Formula	Symmetry	System	Method	Full width at half height of the defect luminescence band at 300 K [eV]	HR factor of the defect
ordered GeSe<sub>0.25</sub>S<sub>0.75</sub>	No. 2	Sb<sub>Se</sub>	the study of a defect (r2SCAN+rVV10, along one configuration coordinate)	0.25	11.7
ZnCaOS	No. 186	P<sub>S</sub>	the study of a defect (r2SCAN, along one configuration coordinate)	0.49	16.3